Simulation summary

We ran PBEsol on Fe$_{3}$Ni$_{6}$PdPt$_{2}$ (Pmm2) (under 10 GPa) and found that its longest distance from Pt to its first shell of neighbours is 2.635 Å and its change in volume is -3.954 %.